Simulation summary

formula & symmetry & method & enthalpy of mixing ΔH_mix from the P42/nmc end members HfO₂ and ZrO₂ [meV/atom] \\
\hline
HfZrO4 & I41/a & PET-MAD-S 1.6 (machine-learned potential) & -0.775 \\